Calculated properties

We ran r²SCAN on TiSnSe (P4/nmm) and found that its reflectivity at 450 nm is 54 %, its reflectivity at 550 nm is 51 %, its reflectivity at 633 nm is 49 % and its reflectivity at 650 nm is 48 %. We ran r2SCAN+rVV10 on Cs2 Gd1 Nd1 S4 (P-3m1) and found that its E_form is -2.13 eV per atom. We ran r²SCAN on Cs3 N2 Pr1 (P-421m) (remark: 4f moments left out) and found that its magnetic moment is 0.00 μB/atom. We ran r²SCAN on CsEuCr2O8 (P-3m1) and found that its computed smallest direct gap is 0.72 eV. We ran r2SCAN+U shifted to the HSE06 gap on Bi1 Co1 F6 (P-1) and found that its optical absorption edge at 1 μm⁻¹ (direct transitions only) is 3.04 eV, its computed absorption onset relative to the band gap is 0.10 eV, its optical absorption edge at 10 μm⁻¹ (direct transitions only) is 3.15 eV, its coefficient of direct absorption for 589 nm light is 0.00 per μm and its photovoltaic efficiency limit of a 0.5 μm film from direct optical transitions is 3.8 %. Measurements on unstrained Au2 Pb1 (Fd-3m) find a band gap of 0 eV (a metal, no gap). We ran LDA on Au2 Pb1 (Fd-3m) ((001) plane strained biaxially by -1.5%) and found that its computed bandgap energy is 0.00 eV. When Br5 C1 La3 (C2/c) is calculated with r2SCAN+rVV10, the E_form is -1.91 eV per atom. We ran r2SCAN+rVV10 on the (1 0 -1) face of Ag2 S1 Te1 Tl2 (P21/m) and found that its surface energy γ is 0.44 J/m². When Ag1 Al2 Cu1 O4 (P-6m2) is calculated with MACE-MPA-0 (machine-learned potential), the E_form is -2.15 eV per atom. When SrSbS2F (P4/nmm) is calculated with r2SCAN+rVV10, the E_exfol is 28.5 meV/Å^2, the energy cost per atom of exfoliating a layer is 45 meV atom⁻¹, the monolayer E_vac − E_VBM is 5.10 eV and the electron affinity (EA) of a single layer is 4.60 eV. We ran r2SCAN with HSE06 band edges on an Er-on-Mg substitution in H10 Mg3 Rb4 (Cmce) (Wyckoff position 8f (0, 0.12, 0.84), chemical potentials set by the host's decomposition products) and found that its defect formation energy at mid-gap is 0.99 eV. When K2VF5·H2O (C2/c) is calculated with r2SCAN+U, the average on-site plus induced spin moment μ_s per V is 2 μB. We ran r2SCAN+rVV10 with HSE06 band edges on an InGaP2(001) [zincblende (100)]/Ca3Ti2O7(100) heterostructure and found that its hole barrier from InGaP2 into Ca3Ti2O7 is 2.80 eV and its electron barrier from Ca3Ti2O7 into InGaP2 is 0.553 eV. We ran r²SCAN on Al1 In1 O3 (Pnma) and found that its √⟨u²⟩ per Cartesian component for In at 0 K is 0.033 Å, its √⟨u²⟩ per Cartesian component for Al at 0 K is 0.042 Å and its √⟨u²⟩ per Cartesian component for O at 0 K is 0.051 Å. When Ge1 Ni1 V2 (P21/m) is calculated with r²SCAN, the E_form is -0.33 eV per atom. When Hf4NbFe5 (P4/mmm) (spins ferromagnetic) is calculated with MGGAC, the DOS near E_F (about ±0.4 eV) is 0.405 states/eV per atom, the spin polarization near E_F is 47.31 % and the largest on-site spin moment is 1.089 μB.